Sc2FeC2 (space group C2/m)
functional: PBEsol
unit-cell volume: 253.4 Å³
number of atoms in the cell: 20

MgZnGe (space group P63/mmc)
functional: PBEsol
unit cell volume: 109.5 Å³
number of formula units Z: 2

L12 TaCo3
functional: PET-OMat-S (machine-learned potential)
volume of the conventional unit cell (Z = 1): 48.05 Å³

As2Te2Se (space group P21/c)
functional: r²SCAN+rVV10
cell volume V: 579.4 Å³
number of formula units Z: 4

NaRhO2 (space group R3m)
functional: PBEsol
cell volume V (hexagonal axes): 132.1 Å³
number of formula units Z: 3
volume per atom: 11.01 Å³

HfNbC2 (space group R-3m)
functional: r2SCAN
cell volume V (hexagonal axes, Z = 3): 141.7 Å³

ordered Mg0.75Cd0.25O (space group Cmmm)
functional: SG4
unit cell volume (16 atoms): 165.8 Å³
volume per atom: 10.36 Å³

Y2Cr2O7 (space group I41/a)
functional: HSE06
cell volume: 486.2 Å³
number of atoms in the cell: 44
volume per atom: 11.05 Å³

Cs12TiSn3Te12 (space group P1)
functional: HSEsol
unit-cell volume: 1271 Å³
number of atoms in the cell: 28
volume per atom: 45.39 Å³

YC (space group Cmcm)
functional: HISS+SOC
unit cell volume (Z = 4): 127.9 Å³
volume per atom: 15.99 Å³

Cd2TeS (space group P-4m2)
functional: SCAN+rVV10
volume of the conventional unit cell: 117.9 Å³
number of formula units Z: 1

GeGa2Te4 (space group R-3m)
functional: rev-vdW-DF2
unit cell volume (hexagonal axes): 567.8 Å³
number of atoms in the cell: 21
volume per atom: 27.04 Å³